Simulation summary

With r²SCAN, we obtain for kesterite copper zinc tin selenide in I4̄ a unit cell volume (Z = 2) of 369.9 Å³.
With PBEsol, we obtain for monoclinic rubidium tetrachloroaurate(III) in C2/c a unit cell volume of 699.8 Å³ and a number of atoms in the cell of 24.
Calculations on rhombohedral AgLu₄LaS₈ in R3m with LC-ωPBE yield a unit cell volume (hexagonal axes) of 1066 Å³ and a number of atoms in the cell of 42.
With HSE06, we obtain for tetragonal Al₄NAs₂Bi in I4̄ a unit cell volume of 328.9 Å³ and a number of formula units Z of 2.
With HISS, we obtain for FeCoB2 in Imm2 (remark: doubtful: a missing or small moment may come from starting with too little spin, or none) a unit cell volume (8 atoms) of 63.84 Å³.
With PBEsol, we obtain for rhombohedral Cd₃Hg₂Te₅ in R3m a unit cell volume (hexagonal axes) of 1031 Å³, a number of formula units Z of 3 and a volume per atom of 34.38 Å³.
With MACE-MPA-0+D3(BJ) (machine-learned potential), we obtain for rhombohedral BiSbS₃ in R3m a unit cell volume (hexagonal axes) of 371.6 Å³ and a number of formula units Z of 3.
Calculations on orthorhombic Sr₂GeTeSe₅ in Cmc2₁ with r²SCAN+rVV10 yield a unit cell volume of 999.7 Å³ and a number of atoms in the cell of 36.
Calculations on orthorhombic Ni₂Ir₂WMo₃ in Fmm2 with optPBE-vdW yield a unit cell volume (32 atoms) of 459.5 Å³ and a volume per atom of 14.36 Å³.
Calculations on rock-salt zinc monoxide in Fm3̄m with PBEsol yield a unit cell volume (8 atoms) of 77.58 Å³ and a volume per atom of 9.697 Å³.
With r²SCAN+rVV10, we obtain for NaTaO2 in P63/mmc a unit cell volume of 85.60 Å³ and a number of formula units Z of 2.
Calculations on PdAgSb4 in P4/mmm with PBEsol yield a unit cell volume of 147.2 Å³ and a number of formula units Z of 1.
With r²SCAN, we obtain for triclinic PtZn₁₆Si₁₅O₄₈ in P1 a unit cell volume of 885.6 Å³ and a number of atoms in the cell of 80.
Calculations on monoclinic Sc₅CdLu₅SiO₁₈ in Pc with r²SCAN0 yield a unit cell volume (60 atoms) of 745.2 Å³.
Calculations on NaNbTeS in R3m with r²SCAN yield a unit cell volume (hexagonal axes, 12 atoms) of 256.3 Å³.
Calculations on TlSbSeS in P-1 with r²SCAN+rVV10 yield a unit cell volume (16 atoms) of 443.0 Å³ and a volume per atom of 27.69 Å³.
Calculations on triclinic C₃S₈ in P1̄ with HSE06+D3 yield a unit cell volume (22 atoms) of 492.6 Å³.
Calculations on hexagonal Ac₂TeS₂ in P6₃/mmc with r²SCAN+rVV10 yield a unit cell volume (10 atoms) of 334.8 Å³.
With r²SCAN+D3(BJ), we obtain for monoclinic tetrabromomethane in C2/c a unit cell volume of 595.7 Å³ and a number of atoms in the cell of 20.
With B3LYP, we obtain for rhombohedral tetracesium lead hexabromide a unit cell volume (hexagonal axes) of 3146 Å³ and a number of atoms in the cell of 66.
Calculations on hexagonal AuAgNa₂S₂ in P6̄m2 with HSE06 yield a unit cell volume (Z = 1) of 125.7 Å³.
Calculations on tetragonal GST-124 in I4̄m2 with LDA yield a unit cell volume (14 atoms) of 427.9 Å³.
With HSE06+D3(BJ), we obtain for orthorhombic VTaMo₂Se₈ in Pmm2 (remark: doubtful) a unit cell volume of 230.7 Å³ and a number of atoms in the cell of 12.
With PBEsol, we obtain for orthorhombic WTi₃N₂ in Imm2 a unit cell volume of 145.9 Å³ and a number of atoms in the cell of 12.